Q: What does r²SCAN+rVV10 give for trigonal W₂MoTe₆ [P3m1, no. 156]?
A: The 5d orbital population per W atom (occupied states) is 5.2, the VBM-referenced center of mass of the occupied W 5d partial DOS is -2.44 eV, the 4d orbital population per Mo atom (occupied states) is 5.4, the VBM-referenced center of mass of the occupied Mo 4d partial DOS is -2.37 eV, the 5s orbital population per Te atom (occupied states) is 1.8 and the VBM-referenced center of mass of the occupied Te 5s partial DOS is -11.41 eV.

Task: estimate the DFT-r2SCAN result for orthorhombic ZrFe₆Ge₆ [Immm, no. 71].
Answer: 4d orbital population per Zr atom (occupied states) 3.3, centroid of the occupied Zr 4d PDOS (EF = 0) -2.82 eV, 3d orbital population per Fe atom (occupied states) 6.8, centroid of the occupied Fe 3d PDOS (EF = 0) -2.92 eV, 4s orbital population per Ge atom (occupied states) 1.4 and centroid of the occupied Ge 4s PDOS (EF = 0) -9.40 eV

Task: estimate the DFT-r2SCAN result for Fe2NbAl [P4/mmm].
Answer: 3d orbital population per Fe atom (occupied states) 6.8, centroid of the occupied Fe 3d PDOS (EF = 0) -2.55 eV, 4d orbital population per Nb atom (occupied states) 4.4, centroid of the occupied Nb 4d PDOS (EF = 0) -2.97 eV, 3p orbital population per Al atom (occupied states) 2.5 and centroid of the occupied Al 3p PDOS (EF = 0) -3.55 eV

Q: What does DFT-r2SCAN give for monoclinic YAu₃Ga₃ [P2₁/m, no. 11]?
A: The 4p orbital population per Ga atom (occupied states) is 2.2 and the centroid of the occupied Ga 4p PDOS (EF = 0) is -3.70 eV.

Task: estimate the DFT-r2SCAN result for trigonal SrMgZn₂In₂ [P-3m1, no. 164].
Answer: 3d orbital population per Zn atom (occupied states) 10, centroid of the occupied Zn 3d PDOS (EF = 0) -7.63 eV, 5s orbital population per In atom (occupied states) 1.6, centroid of the occupied In 5s PDOS (EF = 0) -5.82 eV, 5p orbital population per In atom (occupied states) 3.4 and centroid of the occupied In 5p PDOS (EF = 0) -2.32 eV

Task: estimate the DFT-r2SCAN result for L1₂-ordered Pt₃Ag.
Answer: 5d orbital population per Pt atom (occupied states) 9.0, centroid of the occupied Pt 5d PDOS (EF = 0) -3.03 eV, 4d orbital population per Ag atom (occupied states) 9.8 and centroid of the occupied Ag 4d PDOS (EF = 0) -4.47 eV

Task: estimate the r²SCAN+rVV10 result for CuSbTe2 [Pna21].
Answer: 3d orbital population per Cu atom (occupied states) 9.8, VBM-referenced center of mass of the occupied Cu 3d partial DOS -2.60 eV, 5s orbital population per Sb atom (occupied states) 1.9, VBM-referenced center of mass of the occupied Sb 5s partial DOS -9.37 eV, 5p orbital population per Sb atom (occupied states) 2.8 and VBM-referenced center of mass of the occupied Sb 5p partial DOS -3.78 eV

Q: What does r²SCAN+rVV10 give for orthorhombic La₂NiBi [Pnma, no. 62]?
A: The 6s orbital population per Bi atom (occupied states) is 1.6, the centroid of the occupied Bi 6s PDOS (EF = 0) is -10.91 eV, the 6p orbital population per Bi atom (occupied states) is 3.7 and the centroid of the occupied Bi 6p PDOS (EF = 0) is -2.49 eV.

Q: What does r²SCAN+rVV10 give for orthorhombic YAuSnSe₃ [Pnma, no. 62]?
A: The 4d orbital population per Y atom (occupied states) is 1.7, the 5d orbital population per Au atom (occupied states) is 9.6, the VBM-referenced center of mass of the occupied Au 5d partial DOS is -4.46 eV, the 5s orbital population per Sn atom (occupied states) is 1.8, the VBM-referenced center of mass of the occupied Sn 5s partial DOS is -6.48 eV and the 5p orbital population per Sn atom (occupied states) is 1.9.

Q: What does DFT-r2SCAN give for monoclinic Cu₂Al₂SeS₃ [C2, no. 5]?
A: The 3d orbital population per Cu atom (occupied states) is 9.8, the VBM-referenced center of mass of the occupied Cu 3d partial DOS is -1.57 eV, the 3p orbital population per Al atom (occupied states) is 1.6, the 4p orbital population per Se atom (occupied states) is 4.8, the VBM-referenced center of mass of the occupied Se 4p partial DOS is -3.62 eV and the 3p orbital population per S atom (occupied states) is 4.8.

Task: estimate the DFT-r2SCAN result for tetragonal Ac₂H₅ [I4₁/amd, no. 141].
Answer: 6d orbital population per Ac atom (occupied states) 1.9, centroid of the occupied Ac 6d PDOS (EF = 0) -4.20 eV, 5f orbital population per Ac atom (occupied states) 0.4, centroid of the occupied Ac 5f PDOS (EF = 0) -3.89 eV, 1s orbital population per H atom (occupied states) 1.1 and centroid of the occupied H 1s PDOS (EF = 0) -4.63 eV

Q: What does DFT-r2SCAN give for tetragonal La₅Ag₂Au [I4/mcm, no. 140]?
A: The 5d orbital population per Au atom (occupied states) is 9.5 and the centroid of the occupied Au 5d PDOS (EF = 0) is -4.82 eV.

Task: estimate the DFT-r2SCAN result for PdCuSb4 [P21/c].
Answer: 5p orbital population per Sb atom (occupied states) 3.3 and centroid of the occupied Sb 5p PDOS (EF = 0) -3.13 eV

Q: What does DFT-r2SCAN give for orthorhombic WMo₂NiB₃ [Cmcm, no. 63]?
A: The 2p orbital population per B atom (occupied states) is 2.5 and the centroid of the occupied B 2p PDOS (EF = 0) is -5.27 eV.

Task: estimate the DFT-r2SCAN result for LiGdOS [P4/nmm].
Answer: 3p orbital population per S atom (occupied states) 5.1 and VBM-referenced center of mass of the occupied S 3p partial DOS -1.34 eV

Task: estimate the DFT-r2SCAN result for orthorhombic BaCu₂As₄ [Fddd, no. 70].
Answer: 4p orbital population per As atom (occupied states) 3.8 and centroid of the occupied As 4p PDOS (EF = 0) -3.66 eV